DFT results

## Bi₃In₄Cs in P3̄m1, no. 164
r2SCAN+rVV10 results
magnetic moment per formula unit: 0.00 μB

## Fe₂OCl₄ in Amm2, no. 38
r2SCAN+U results
magnetic moment per formula unit: 0.00 μB

## chalcopyrite SnBeAs₂
r2SCAN results
magnetic moment per formula unit: 0.00 μB

## Ga3OBr5 in P-1
r2SCAN+rVV10 results
magnetic moment per formula unit: 0.00 μB